Calculations on orthorhombic Ra<sub>2</sub>Pd<sub>2</sub>Au (space group Cmcm, no. 63) with Eliashberg theory (on r²SCAN's linear response, with PBEsol's spin-orbit correction) yield an electronic heat capacity coefficient calculated with r2SCAN, after any correction for spin-orbit interaction of 5.20 mJ/(mol K²), a T<sub>c</sub> (anisotropic Eliashberg, r2SCAN, any SOC correction included) of 0.0 K, an electron-phonon coupling strength from r²SCAN with any correction for spin-orbit interaction of 0.21, a superconducting critical temperature T<sub>c</sub> (isotropic Migdal–Eliashberg, r2SCAN, with any spin–orbit coupling correction) of 0.0 K, an electron–phonon coupling constant times mean square phonon energy of 16 meV² and a logarithmic moment ω<sub>log</sub> of the Eliashberg spectral function at the r2SCAN level, after any spin-orbit correction of 7.0 meV. With r²SCAN with the coupling to phonons, we obtain for tetragonal Ti<sub>2</sub>Nb<sub>3</sub>Cu<sub>2</sub> (space group I4/mmm, no. 139) (spin-orbit: if heavy) an electronic heat capacity coefficient calculated with r2SCAN, after any correction for spin-orbit interaction of 31.88 mJ/(mol K²). With Eliashberg theory (on r²SCAN's linear response, with PBEsol's spin-orbit correction), we obtain for cubic HfTi<sub>3</sub>N<sub>4</sub> (space group Pm-3m, no. 221) an electronic heat capacity coefficient calculated with r2SCAN, after any correction for spin-orbit interaction of 14.69 mJ/(mol K²), a T<sub>c</sub> (anisotropic Eliashberg, r2SCAN, any SOC correction included) of 14.4 K, a λ of 0.87, a superconducting critical temperature T<sub>c</sub> from the isotropic Eliashberg equations of 13.9 K, a superconducting gap variation across the Fermi surface (r2SCAN, SOC-corrected where applicable) of 34 % and a London magnetic penetration depth of the defect-free crystal (r2SCAN plus any SOC correction) of 35 nm. Calculations on HfZrP (space group Pnma) with Eliashberg theory (on r²SCAN's linear response, with PBEsol's spin-orbit correction) yield an electronic heat capacity coefficient calculated with r2SCAN, after any correction for spin-orbit interaction of 6.04 mJ/(mol K²), a T<sub>c</sub> (anisotropic Eliashberg, r2SCAN, any SOC correction included) of 0.4 K, a λ of 0.42, a superconducting critical temperature T<sub>c</sub> from the isotropic Eliashberg equations of 0.4 K, a London magnetic penetration depth of the defect-free crystal (r2SCAN plus any SOC correction) of 79 nm and a clean-limit coherence length (r2SCAN, with any SOC correction) of 783 nm.